Computed values

crystal	symmetry	method	remark	magnetic moment [μB/formula unit]
cesium barium neptunium sulfide (Cs<sub>3</sub>Ba<sub>2</sub>NpS<sub>6</sub>)	No. 12	r²SCAN+rVV10	-	0.00
Ba<sub>2</sub>SrAs<sub>2</sub>S<sub>6</sub>	No. 9	optB86b-vdW	-	0.00
Zn2Ge5N8	Pmn21	r²SCAN	-	0.00
potassium strontium tantalum oxide (KSr<sub>2</sub>Ta<sub>3</sub>O<sub>10</sub>)	No. 38	HSE	-	0.00
K4ZnP2	R-3m	HSE06+D3	-	0.00
potassium gallium ruthenium oxide (KGaRu<sub>2</sub>O<sub>6</sub>)	No. 12	r²SCAN+rVV10	the magnetic order is undecided	2.0
lithium yttrium oxide (Li<sub>5</sub>YO<sub>4</sub>)	No. 12	r²SCANh	-	0.00
CuPdS2	Pmna	r²SCAN	-	0.00
tantalum aluminum boride (TaAlB<sub>4</sub>)	No. 191	r²SCAN	-	0.00
nitronium nitrate (N2O5)	P63/mmc	r²SCAN+rVV10	-	0.00
manganese nickel palladium oxide (MnNiPdO<sub>6</sub>)	No. 149	PBEsol+SOC	another spin order may be lower	3.00
zinc nickel oxide (ZnNi<sub>2</sub>O<sub>4</sub>)	No. 88	HSE	-	2.00
Pa2SnO6	P-1	r²SCAN+rVV10	-	0.00
CoAgAl	P3m1	r²SCAN	another spin order may be lower	1.48
Co<sub>6</sub>Pt<sub>2</sub>SiGe<sub>3</sub>	No. 156	GGA-PBEsol	another spin order may be lower	1.89
PtAg<sub>5</sub> intermetallic	No. 164	r²SCAN	-	0.00
O2-LiCoO2	P63mc	r²SCAN+rVV10	-	0.00
uranyl selenate (UO<sub>2</sub>(SeO<sub>4</sub>))	No. 14	HSE06+D3	-	0.00
Heusler ScPt<sub>2</sub>Al	-	r²SCAN	-	0.00
calcium titanium oxide (CaTi<sub>2</sub>O<sub>5</sub>)	No. 59	r²SCAN+rVV10	-	0.00
LiCoSn<sub>4</sub> intermetallic	No. 140	r²SCAN+rVV10	the magnetic order is undecided	0.00
CaCu<sub>3</sub>Mn<sub>2</sub>Ru<sub>2</sub>O<sub>12</sub>	No. 12	r²SCAN	the magnetic order is undecided	3.0
O3-cobalt(IV) oxide	-	HISS	other calculations of this phase find no net moment	1.00
MnNiRuSn intermetallic	No. 216	r²SCAN	-	5.02